Computed values

[PBE against the same mixture] MgLiSbO₄ (C2/m, #12), compare: mixture: energy in PBE above the mixture of its competing phases = 28 meV per atom
[PBE against the same mixture] Ni₂Zr₂Mg (P4/mbm, #127), compare: mixture: energy in PBE above the mixture of its competing phases = -13 meV per atom